DFT results

Task: estimate the r2SCAN meta-GGA result for Mg2NiIrAs2 [Ibam].
Answer: magnetic moment 0.00 μB per formula unit

Q: What does r2SCAN meta-GGA give for Nb3Au [P4/mmm]?
A: The magnetic moment is 0.00 μB per formula unit.

Task: estimate the HSE06 hybrid DFT result for Fe3Ga2Ge4 [Cmcm] (remark: other calculations of this phase find no net moment).
Answer: magnetic moment 6.04 μB per formula unit

Q: What does r2SCAN meta-GGA give for BaLaPd6 [P4/mmm]?
A: The magnetic moment is 0.00 μB per formula unit.